Computed values

Within PBEsol, In4P3N in Cm (remark: without LO-TO splitting) is found to have an ω_max(Γ) of 460 cm-1.
Y7RuS5 in Cmc2_1 was studied in r2SCAN, where its principal component of the electric field gradient at the ruthenium site equals -12.4 ×10²¹ V/m², its EFG asymmetry (Ru) equals 0.14, its magnitude of the Ru quadrupole coupling constant equals 138 MHz and its highest NQR transition frequency for Ru equals 41.2 MHz.
Within PBEsol, rhombohedral C3S in R3m (-1.2% biaxial strain in the (10-10) plane) is found to have a lattice parameter c of 24.76 Å, a density of 3.174 g cm⁻³, an average nearest-neighbor distance ⟨d_NN⟩ of 1.942 Å, a shortest Ca–X distance (X in the first shell) of 2.293 Å, a longest center-to-vertex distance in the Ca coordination polyhedron of 2.461 Å and a lattice strain Δd/d_0 of the (10-10) planes of 0.914 %. When unstrained Ca3SiO5 (hatrurite, R3m) is measured, a = 7.15, c = 25.56 Å. When unstrained Ca3SiO5 (rhombohedral, R3m) is measured, the density is 3.22 g/cm³.
Within r2SCAN+rVV10, Rb3TaPoSe3 in R3m is found to have a ⟨V_Bader⟩(Rb) of 30.2 Å³, a ⟨V_Bader⟩(Ta) of 17.3 Å³, a ⟨V_Bader⟩(Po) of 55.1 Å³ and a ⟨V_Bader⟩(Se) of 45.0 Å³.
InSb2Se in Pm was studied in r2SCAN+rVV10, where its stiffness coefficient c44 equals 26.9 GPa, its stiffness coefficient c55 equals 14.4 GPa, its stiffness coefficient c66 equals 13.5 GPa, its stiffness coefficient c15 equals 9.3 GPa, its stiffness coefficient c25 equals -2.0 GPa and its stiffness coefficient c35 equals 3.2 GPa.
Ni2Rh4IrPt2 in C2/m was studied in r2SCAN, where its principal component of the electric field gradient at the nickel site equals 0.93 ×10²¹ V/m², its magnitude of the Ni quadrupole coupling constant equals 3.66 MHz and its highest NQR transition frequency for Ni equals 1.83 MHz.
Ag6TaVSe8 in P-4m2 was studied in r2SCAN+rVV10, where its distance to the convex hull equals 44 meV/atom, its atomisation energy per atom equals 3.75 eV atom⁻¹, its density equals 5.48 g cm⁻³ and its energy of formation including the spin-orbit interaction equals -0.377 eV atom⁻¹.
Within HSE06, Ag3TaS4 in P-43m is found to have a calculated band-gap energy of 2.78 eV.